CoMo3 in Immm, ε_[001] = -0.5%, uniaxial by EAM (force field) → lowest zone-center optical phonon frequency (negative if imaginary) 134.0 cm⁻¹
marcasite NaO2 by r2SCAN meta-GGA → O quadrupolar coupling magnitude 16.0 MHz, highest-frequency O NQR line 4.36 MHz
stannite Cu2CdGeSe4 by HSEsol+SOC → calculated HOMO-LUMO gap 0.836 eV
Sc4PAsBi2 in P2/m, at 0.5 GPa by DFT (PBEsol) → lowest zone-center optical phonon frequency (negative if imaginary) 64.79 cm⁻¹
(10-10)-oriented Sc2Co12P7 surface in P-6, Co-terminated, with P, Co and Co beneath by r2SCAN meta-GGA → vacuum work function 4.76 eV
ScPSe2S2 in P-1 by r2SCAN+rVV10 → root-mean-square displacement of scandium atoms along a at 298 K 0.100 Å, rms displacement of Sc along the b axis at 298 K 0.108 Å, rms displacement of Sc along c at 298 K 0.136 Å, root-mean-square displacement of phosphorus atoms along a at 298 K 0.097 Å, rms displacement of P along the b axis at 298 K 0.103 Å, rms displacement of P along c at 298 K 0.128 Å
InAlTe3 in P21/c, (010) surface, 12.2 Å film by DFT (PBEsol) → CBM depth below vacuum 4.66 eV
Fe5Cr(PO4)6 in R3 by HSE06 hybrid DFT → calculated Eg^dir 2.51 eV
Cu2Au3Zn3 in P-62m by r2SCAN meta-GGA → plasma frequency 6.83 eV, √⟨v_F²⟩ 10.2 ×10⁵ m/s, ρλ 11.3 ×10⁻¹⁶ Ω m², minimum unscreened plasma frequency 6.37 eV, max. plasma freq. 7.68 eV, resistivity scaling figure of merit ρλ for the best axis 8.54 ×10⁻¹⁶ Ω m²
(101)-oriented TiAu4 surface in I4/m, terminated by half a plane of Ti, with Au beneath by r2SCAN meta-GGA → local magnetic moment of the topmost Ti atoms 1.01 Bohr magnetons
Ca2Pt2Ga in C2/c by DFT-LDA → crystallographic density Dx 8.98 g/cm^3, E_hull (compound itself excluded from the hull) -46 meV/atom, Fermi-level density of states 0.32 per eV per atom
FrLi2Bi in Pmmn by r2SCAN shifted to the HSE06 gap + spin-orbit coupling → long-wavelength refractive index 2.91, electronic part of the relative permittivity (εel) 8.46, real refractive index (589 nm) 3.29, long-wavelength birefringence 0.058, optical birefringence at 589 nm 0.380, photon energy hν at the 1 per micron onset of direct absorption 0.55 eV
SrCaZrPbO6 in R3 by r2SCAN meta-GGA (remark: without LO-TO splitting) → highest phonon wavenumber at q = 0 (without LO–TO splitting) 710 cm⁻¹
(110)-oriented V5CoPt4 surface in P4/mmm, 7.5 Å thin film by r2SCAN meta-GGA → vacuum work function 4.79 eV
TaPd2 in Immm, -2.25% uniaxial strain along [001] by rVV10 → DOS within ~0.2 eV of EF 0.622 states/eV per atom, average vF 5.011 10⁵ m/s, energy difference ΔE with respect to the unstrained lattice 6.099 meV/atom, uniaxial tensile stress (negative in compression) -5.561 GPa
(110)-oriented Ca2Fe7O11 surface in C2/m, O-terminated, with Ca beneath, from the bulk band edges by HSE06 hybrid DFT → E_vac − E_VBM 3.51 eV
P63/mmc Zr(10-10) on Fm-3m ScN(100) by r2SCAN+rVV10 (remark: this method failed a lab check: work of separation) → separation work 2.23 J/m²
BaBi2 in Cmcm by r2SCAN+rVV10 → electronic density of states N(EF) with SO coupling 0.32 per eV per atom
Hg3Se2Br2 in C2/m, r2SCAN+rVV10 optimized structure by B3LYP (remark: it relaxed far from the starting structure) → calculated Eg^dir 2.71 eV; vs measured: band gap 2.22 eV (direct)
Sc2CoAl8 in P4/mmm by r2SCAN meta-GGA (remark: metallic, and in good metals electrons carry most of the heat) → Wiedemann–Franz estimate of κe at room temperature 60 W m⁻¹ K⁻¹, B/G ratio 1.29, P-wave velocity VP 7.88 km s⁻¹, transverse speed of sound 4.87 km s⁻¹, average sound speed v_avg 5.37 km s⁻¹, Debye temperature (ΘD) 630 K, minimum phonon thermal conductivity 1.5 W m⁻¹ K⁻¹
PuSb in P4/mmm by r2SCAN+rVV10 → average volume of plutonium atoms by Bader partitioning 23.1 Å^3, average volume of antimony atoms by Bader partitioning 31.1 Å^3
Ca2PtSi2 in P4/mbm by r2SCAN meta-GGA → average volume of calcium atoms by Bader partitioning 13.5 Å^3, average volume of platinum atoms by Bader partitioning 29.2 Å^3, average volume of silicon atoms by Bader partitioning 21.3 Å^3
Mg2ScTaO6 in R3 by HSE06 hybrid DFT → calculated Eg^dir 6.30 eV, crystallographic density Dx 5.62 g/cm^3, E_hull (compound itself excluded from the hull) 14 meV/atom
ordered W0.75Mo0.25SeS in P3m1 by HSE06 hybrid DFT → calculated Eg^dir 1.27 eV, calculated Eg (with SOC) 0.97 eV, calculated spin-orbit-corrected direct band-gap energy 0.97 eV